Calculations on HfZr3N4 in I4/mmm with PBEsol yield a formation energy from the elements of -1.92 eV atom⁻¹.

With r2SCAN, we obtain for orthorhombic MoCrAl2B2 in No. 38 a formation energy from the elements of -0.38 eV atom⁻¹.